Computed values

Calculations on La2Ir4Sn3Sb in P-4m2 with r2SCAN yield a reflectance (450 nm) of 42 %, a reflectance (550 nm) of 46 %, a reflectance (633 nm) of 48 % and a reflectance (650 nm) of 48 %. Calculations on TiMo in #221 (NSP calculation) with r2SCAN yield a density of 7.61 g/cm³, a cohesive energy of 5.15 eV/atom and a states at Fermi level of 1.82 per eV per atom. With r2SCAN, we obtain for SrYPt$_{10}$ in #47 a resistivity times mean free path along worst axis of 14.5 ×10⁻¹⁶ Ω m². Calculations on NbWMo$_2$ in #44 with PET-OMAD-S (machine-learned potential) yield a lowest optical phonon at the zone centre (negative if imaginary) of 150.8 cm⁻¹. With r2SCAN, we obtain for NaTi$_2$O$_4$ in #62 (remark: the magnetic order is undecided) a net moment of 0.14 μB/atom. Calculations on Ba$_2$ZnBi$_2$ in #72 with r²SCAN+rVV10 with HSE06 band edges yield a p type limit above valence band of -0.48 eV and a n type limit below conduction band of 0.10 eV. With r2SCAN, we obtain for Ce$_2$ONS in #156 a magnetisation of 0.13 T and a spin polarisation at Fermi level of 100 %. With r2SCAN, we obtain for Y$_3$IrO$_6$ in #148 a field gradient Vzz (Y) of 4.85 ×10²¹ V/m² and a field gradient's asymmetry (Y) of 0.94.